Computed values

Formula, Symmetry, Functional, Elastic constant C46 [GPa]
monoclinic SrCuInS3, "P21/m, monoclinic", r²SCAN, 1.4